SrLa2Te3 in Immm was studied in r2SCAN+rVV10, where its resistivity times mean free path along worst axis equals 27.9 ×10⁻¹⁶ Ω m².
Hf2 Mg1 Rh4 Zr1 in R3̄m was studied in r²SCAN, where its resistivity times mean free path along worst axis equals 10.4 ×10⁻¹⁶ Ω m².
Cu3 Mo1 Pt12 in P4/mmm was studied in r²SCAN, where its resistivity times mean free path along worst axis equals 19.6 ×10⁻¹⁶ Ω m² and its spin polarisation of current equals 6 %.
AgBiSn2Se4 in P2/m was studied in r2SCAN+rVV10, where its resistivity times mean free path along worst axis equals 190 ×10⁻¹⁶ Ω m².